Simulation summary

Sc3Hf3C5 in C2/m | r2SCAN (remark: the magnetic order is undecided) | maximum local magnetic moment 0.03 μB | magnetic polarization J 0.07 T | magnitude of the spin polarisation P at the Fermi energy 14 %